DFT results

Nb6Pd7 (space group R-3m) was studied in r²SCAN, where its unit cell volume (hexagonal axes, Z = 3) equals 638.5 Å³.
Within r2SCAN+SOC, H$_{6}$K$_{2}$Sn (space group Fm$\bar{3}$m) is found to have a cell volume V (Z = 4) of 554.5 Å³ and a volume per atom of 15.40 Å³.
Within GGA-PBE, vacancy-ordered double perovskite cesium hexachlorostannate is found to have a conventional cell volume (36 atoms) of 1237 Å³.
Within HSE, CNTi$_{8}$ (space group Fm$\bar{3}$m) is found to have a volume of the unit cell of 581.7 Å³ and a number of atoms in the cell of 40.
Al$_{8}$IrPt$_{4}$Rh (space group P2/m) was studied in HSE, where its unit cell volume (14 atoms) equals 210.6 Å³ and its volume per atom equals 15.04 Å³.
K2CaCdBi2 (space group P-4m2) was studied in DFT-LDA, where its cell volume equals 200.5 Å³, its number of formula units Z equals 1 and its volume per atom equals 33.42 Å³.
CaPt$_{3}$Si (space group I4mm) was studied in r²SCAN, where its conventional cell volume equals 177.8 Å³ and its number of formula units Z equals 2.
Within PET-OMat-S (machine-learned potential), Mn$_{2}$PdZn (space group P4/mmm) (remark: not the ground state) is found to have a unit cell volume of 58.77 Å³ and a number of atoms in the cell of 4.
GaInS$_{3}$ (space group Cmc2$_{1}$) was studied in r2SCAN+D3(BJ)-ATM, where its cell volume V (Z = 4) equals 448.4 Å³.
Within PET-OMat-S (machine-learned potential), MgS$_{4}$SeZn$_{4}$ (space group R3m) is found to have a cell volume (hexagonal axes) of 643.4 Å³ and a number of formula units Z of 3.
AgLiSe (space group Cmme) was studied in HSE, where its unit cell volume equals 265.9 Å³ and its number of atoms in the cell equals 12.
Co$_{5}$FeZn$_{2}$ (space group I4/mmm) was studied in BEEF-vdW, where its volume of the conventional unit cell (16 atoms) equals 188.9 Å³ and its volume per atom equals 11.81 Å³.
magnesium germanium phosphide (space group Pna2$_{1}$) was studied in PET-OMat-S+D3(BJ) (machine-learned potential), where its volume of the conventional unit cell equals 349.3 Å³, its number of formula units Z equals 4 and its volume per atom equals 21.83 Å³.
Within r²SCAN, ErS2 (space group P21/c) is found to have a volume of the unit cell of 235.0 Å³ and a number of atoms in the cell of 12.
Within HSE, HfW2N (space group Cmmm) is found to have a conventional cell volume (Z = 2) of 116.4 Å³.
Within r²SCAN, CuK$_{2}$P (space group Cmcm) is found to have a unit-cell volume (16 atoms) of 416.3 Å³ and a volume per atom of 26.02 Å³.
alpha-Sn (space group Fd-3m) was studied in GFN1-xTB (tight binding), where its unit-cell volume (8 atoms) equals 275.5 Å³.
BGaInP$_{3}$ (space group P6$_{3}$mc) was studied in GGA-PBEsol, where its cell volume V (12 atoms) equals 224.5 Å³ and its volume per atom equals 18.71 Å³.
HfO$_{5}$W (space group P$\bar{1}$) was studied in GGA-PBE, where its conventional cell volume (Z = 2) equals 176.5 Å³.
FeO$_{6}$PtSr$_{2}$ (space group R$\bar{3}$) was studied in GGA-PBEsol (remark: doubtful), where its volume of the unit cell (hexagonal axes, 30 atoms) equals 351.7 Å³ and its volume per atom equals 11.72 Å³.
iron(II) bromide (space group Pnnm) was studied in r2SCAN+U+rVV10, where its volume of the conventional unit cell (6 atoms) equals 148.5 Å³.
Within optB86b-vdW, thulium oxyiodide (space group P4/nmm) is found to have a cell volume V (6 atoms) of 136.5 Å³ and a volume per atom of 22.75 Å³.
Within r²SCAN, C$_{3}$N$_{2}$Zr$_{8}$ (space group C2/m) is found to have a conventional cell volume of 407.2 Å³, a number of formula units Z of 2 and a volume per atom of 15.66 Å³.
Hg$_{3}$SeTe$_{2}$ (space group I$\bar{4}$m2) was studied in SevenNet-0 (machine-learned potential), where its unit-cell volume equals 420.0 Å³, its number of atoms in the cell equals 12 and its volume per atom equals 35.00 Å³.